DFT results

At the r2SCAN+rVV10 level, Ba₂PtSb₂ in C2/m shows a states at Fermi level with spin-orbit coupling of 0.37 per eV per atom.
At the r2SCAN+rVV10 level, K₂AcPaTe₄ in P2/m shows a states at Fermi level with spin-orbit coupling of 0.32 per eV per atom.